DFT results

- AlTaBr<sub>8</sub> [Cmcm]: DD-r2SCANH with spin-orbit coupling smallest vertical gap relative to the band gap E<sub>g</sub>, both from DD-r2SCANH 0.05 eV
- ZnCN<sub>2</sub> [I-42d]: DD-r2SCANH with spin-orbit coupling smallest vertical gap relative to the band gap E<sub>g</sub>, both from DD-r2SCANH 0.43 eV
- NaLuCl<sub>4</sub> [Pbcn]: DD-r2SCANH with spin-orbit coupling smallest vertical gap relative to the band gap E<sub>g</sub>, both from DD-r2SCANH 0.06 eV
- BeCP<sub>2</sub> [I-42d]: DD-r2SCANH smallest vertical gap relative to the band gap E<sub>g</sub>, both from DD-r2SCANH 0.24 eV